Calculations on Zr4CN [No. 109] with v2-sregTM yield a calculated band gap Eg of 0.00 eV.
With DFT-HSE06, we obtain for TiMoGe4 [No. 65] a calculated band gap Eg of 0.00 eV.
Calculations on NdPP (NdP5O14) [No. 14] with DFT-HSE06 (remark: 4f levels left out) yield a calculated band gap Eg of 7.54 eV.
With r²SCAN+U, we obtain for BaGaUO5 [No. 15] a calculated band gap Eg of 2.59 eV.
Calculations on In2(CN2)3 [No. 167] with DD-r²SCANH with spin-orbit coupling yield a calculated band gap Eg of 4.47 eV.
Calculations on RbYPo2 [R-3m] with DFT-HSE06 yield a calculated band gap Eg of 1.72 eV.
With DFT-HSE06, we obtain for Ti4MnSe8 [C2/m] (remark: doubtful) a calculated band gap Eg of 0.00 eV.
Calculations on C4H6O2 [No. 14] (pressure: 6 GPa) with RS-DDH yield a calculated band gap Eg of 8.43 eV.
Calculations on Ag3TlZrS4 [No. 215] ((001) in-plane biaxial strain of +1%, no out-of-plane cell relaxation) with DFT-PBEsol yield a calculated band gap Eg of 1.86 eV.
Calculations on Na5BiO5 [No. 12] with DFT-HSE06 yield a calculated band gap Eg of 2.46 eV.
With DFT-r2SCAN, we obtain for KY(CN2)2 [No. 60] a calculated band gap Eg of 4.31 eV.
Calculations on Ga4P3As [No. 215] with DFT-HSE06 yield a calculated band gap Eg of 1.95 eV. As measured, GaP0.75As0.25 (alloy, F-43m) has a band gap of 2.12 eV (300 K, indirect, single-crystal epitaxial film, optical measurement).
With DFT-HSE06, we obtain for HgZnTe2 [No. 115] a calculated band gap Eg of 0.97 eV.
With sX-LDA, we obtain for the (10-10) surface of Mg2SeTe [R-3m] (10.4 Å film) a calculated band gap Eg of 0.61 eV.
With DFT-HSE06, we obtain for Tl3NbO4 [No. 44] a calculated band gap Eg of 3.35 eV.
Calculations on Tl2Cr2TeSe6 [C2/m] with DFT-HSE06 yield a calculated band gap Eg of 0.65 eV.